Simulation summary

HSE06 run on Nb-Cu-Rh compound Nb6Cu5Rh (C2/m) finished: volume of the conventional unit cell (Z = 2) = 358.6 Å³
SevenNet-l3i5+D3(BJ) (machine-learned potential) run on ordered In0.75Ga0.25N (Cm) finished: volume of the conventional unit cell (16 atoms) = 234.2 Å³, volume per atom = 14.64 Å³
r2SCAN run on La2Pd2Au (Cmmm) finished: volume of the conventional unit cell = 239.2 Å³, number of formula units Z = 2
MACE-MPA-0 (machine-learned potential) run on Ni2Ru3 (R-3m) finished: volume of the conventional unit cell (hexagonal axes, Z = 3) = 193.4 Å³, volume per atom = 12.89 Å³
r2SCAN+rVV10 run on Y6SbAs3Se2 (C2/m) finished: volume of the conventional unit cell (Z = 2) = 601.2 Å³
r2SCAN run on La3Pd3Ga (C2/m) finished: volume of the conventional unit cell (Z = 4) = 682.6 Å³
r2SCAN run on AgTlMnTe2 (silver thallium manganese telluride) (F222) finished: volume of the conventional unit cell = 583.3 Å³, number of atoms in the cell = 20
PET-MAD-S 1.6 (machine-learned potential) run on RbGaCuAs2 (rubidium gallium copper arsenide) (P-4m2) finished: volume of the conventional unit cell (Z = 1) = 132.4 Å³, volume per atom = 26.48 Å³
r2SCAN run on CsYIn2Br6 (cesium yttrium indium bromide) (R3) finished: volume of the conventional unit cell (hexagonal axes, 30 atoms) = 1239 Å³, volume per atom = 41.31 Å³
r2SCAN run on Ba4B11O20F (Cmc21) finished: volume of the conventional unit cell (144 atoms) = 1748 Å³, volume per atom = 12.14 Å³
GFN1-xTB (tight binding) run on Hf-Pt compound HfPt8 (C2/m) finished: volume of the conventional unit cell = 325.6 Å³, number of atoms in the cell = 18, volume per atom = 18.09 Å³
PBEsol run on IrCo6Ni5 (Immm) finished: volume of the conventional unit cell (Z = 2) = 258.5 Å³
r2SCAN+rVV10 run on Mo4SSeTe6 (P3m1) finished: volume of the conventional unit cell (12 atoms) = 287.8 Å³
r2SCAN run on Hf10Zn4AlGa (Cmmm) finished: volume of the conventional unit cell = 605.0 Å³, number of atoms in the cell = 32
PET-MAD-S 1.6 (machine-learned potential) run on Fr2KI3 (P-3m1) finished: volume of the conventional unit cell (12 atoms) = 666.0 Å³
r2SCAN run on K-Ag-Zn compound K2Ag2Zn15 (R-3m) finished: volume of the conventional unit cell (hexagonal axes, Z = 3) = 967.3 Å³, volume per atom = 16.97 Å³
PET-OMat-S (machine-learned potential) run on Zn4SeS2Te (Cm) finished: volume of the conventional unit cell (16 atoms) = 373.2 Å³, volume per atom = 23.32 Å³
r2SCAN+rVV10 run on CuMgHg2GaTe5 (C2221) finished: volume of the conventional unit cell = 1248 Å³, number of formula units Z = 4
r2SCANh run on celestine (strontium sulfate) finished: volume of the conventional unit cell (24 atoms) = 306.2 Å³
rVV10 run on YFBr2 (Immm) finished: volume of the conventional unit cell (Z = 2) = 227.0 Å³
r2SCAN run on Sc4Ni3Si (scandium nickel silicide) (Pmm2) finished: volume of the conventional unit cell (Z = 1) = 135.1 Å³
HSE06 run on LiAgP2 (lithium silver phosphide) (C2/m) finished: volume of the conventional unit cell = 154.9 Å³, number of formula units Z = 2
PBEsol run on CsCl-type SiCo finished: volume of the conventional unit cell (2 atoms) = 20.86 Å³
PBE run on A15 PbNb3 (Pm-3n) finished: volume of the conventional unit cell (8 atoms) = 155.0 Å³
r2SCAN run on BeZn2Si3As6 (I-42d) finished: volume of the conventional unit cell (Z = 4) = 989.8 Å³
optB86b-vdW run on Bi2Te3 (bismuth telluride) (C2/m) finished: volume of the conventional unit cell = 677.6 Å³, number of formula units Z = 4, volume per atom = 33.88 Å³
HSE06 run on Zn (C2/m) finished: volume of the conventional unit cell = 91.85 Å³, number of atoms in the cell = 6
PBEsol run on In2OTe2 (I41md) finished: volume of the conventional unit cell (20 atoms) = 777.4 Å³
r2SCAN+rVV10 run on La2Cl3 (lanthanum sesquichloride) (C2/m) finished: volume of the conventional unit cell (20 atoms) = 612.8 Å³
HSE06 run on InB3Sb2As2 (Amm2) finished: volume of the conventional unit cell (16 atoms) = 307.2 Å³
r2SCAN run on Hf4FeNiP2 (Pm) finished: volume of the conventional unit cell (Z = 1) = 130.2 Å³
PET-MAD-S 1.6 (machine-learned potential) run on In2GaAl2Sb5 (indium gallium aluminum antimonide) (Cm) finished: volume of the conventional unit cell = 629.2 Å³, number of formula units Z = 2